We ran HSE06 on Rb5AgO2Se in No. 123 and found that its volume of the unit cell is 296.6 Å³ and its number of atoms in the cell is 9.